DFT results

Task: estimate the r2SCAN result for AlOCl (I4/m).
Answer: total magnetic moment 0.00 μB/formula unit

Task: estimate the r2SCAN result for CaTa2N4 (Cmcm).
Answer: total magnetic moment 0.00 μB/formula unit